First-principles data

| Formula | Symmetry | Functional | Result |
|---|---|---|---|
| Li2In2TeSe3 | C2 | r2SCAN+rVV10 | unit-cell volume (16 atoms) 438.7 Å³; volume per atom 27.42 Å³ |
| ZnCdSn2P2As2 | C2 | HSE06 | unit-cell volume 407.5 Å³; number of formula units Z 2 |
| SrAl2GaSi | I4mm | r²SCAN | unit-cell volume (Z = 2) 205.4 Å³; volume per atom 20.54 Å³ |
| Cu2HfS2Se | C2/m | PBEsol | unit-cell volume (24 atoms) 460.1 Å³ |
| Na5TlSe4 | I222 | HSE06 | unit-cell volume (20 atoms) 577.8 Å³; volume per atom 28.89 Å³ |
| FeNiSb6 | C2/m | r²SCAN | unit-cell volume (Z = 4) 753.0 Å³; volume per atom 23.53 Å³ |
| TaAl2 | Cmmm | PBEsol | unit-cell volume (12 atoms) 190.5 Å³ |
| InF3 | Pm-3m | LDA | unit-cell volume 67.85 Å³; number of atoms in the cell 4 |
| Sc2ZnAl | P4/mmm | r2SCAN+D3(BJ)-ATM+SOC | unit-cell volume (4 atoms) 74.35 Å³; volume per atom 18.59 Å³ |
| RuPt3 | Pm-3m | PET-OMat-S (machine-learned potential) | unit-cell volume (4 atoms) 60.64 Å³; volume per atom 15.16 Å³ |
| WRe2C | P-6m2 | r²SCAN | unit-cell volume (4 atoms) 50.88 Å³ |
| HfZr2Se4S2 | P3m1 | r2SCAN+rVV10 | unit-cell volume (Z = 1) 220.8 Å³ |
| PtRhB2 | I-4m2 | OFR2 | unit-cell volume (Z = 2) 106.9 Å³ |
| ThHfO4 | I41/amd | r2SCAN+rVV10 | unit-cell volume 301.9 Å³; number of atoms in the cell 24; volume per atom 12.58 Å³ |
| CaGe4 | P-3m1 | r²SCAN | unit-cell volume (5 atoms) 117.6 Å³; volume per atom 23.52 Å³ |
| SrCo2As2 | I4/mmm | SevenNet-l3i5 (machine-learned potential) | unit-cell volume (Z = 2) 184.3 Å³ |
| CsCrF3 | P4/mmm | r2SCAN+U | unit-cell volume 80.50 Å³; number of formula units Z 1 |
| CaAuAg | Imm2 | OFR2 | unit-cell volume (12 atoms) 263.3 Å³; volume per atom 21.94 Å³ |
| In3AlAs4 | Pmm2 | HSE06 | unit-cell volume 215.0 Å³; number of atoms in the cell 8 |
| BiSb3Se6 | Pmn21 | r2SCAN+D3(BJ) | unit-cell volume (Z = 2) 556.7 Å³ |
| wurtzite AlSb | - | PBEsol | unit-cell volume (4 atoms) 117.3 Å³ |
| CaAu4Bi4 | I4/m | PET-OMat-S (machine-learned potential) | unit-cell volume 494.9 Å³; number of formula units Z 2 |
| Cd6SeTe5 | Cm | PET-MAD-S 1.6 (machine-learned potential) | unit-cell volume 818.6 Å³; number of formula units Z 2; volume per atom 34.11 Å³ |
| Y6MgCo2 | Immm | r²SCAN | unit-cell volume (Z = 4) 936.7 Å³ |
| LaOSe | Cmce | HSE06 | unit-cell volume (24 atoms) 499.9 Å³ |
| Cs2BiSb | P212121 | r2SCAN+rVV10 | unit-cell volume 765.8 Å³; number of atoms in the cell 16 |
| alpha-GeSe | Pnma | LDA | unit-cell volume 174.0 Å³; number of formula units Z 4; volume per atom 21.75 Å³ |
| ZnSbSe | R3m | r2SCAN+D4 | unit-cell volume (hexagonal axes, Z = 6) 470.5 Å³; volume per atom 26.14 Å³ |
| BiOF | P4mm | PBE | unit-cell volume (Z = 6) 293.9 Å³ |
| Cd2GeO4 | Fd-3m | r2SCAN+U | unit-cell volume 701.1 Å³; number of formula units Z 8 |
| TaV5W4 | P4/mmm | PBEsol | unit-cell volume 143.9 Å³; number of formula units Z 1 |
| Mg2ZnCd3Se4Te2 | Cm | PBEsol | unit-cell volume (24 atoms) 685.6 Å³; volume per atom 28.57 Å³ |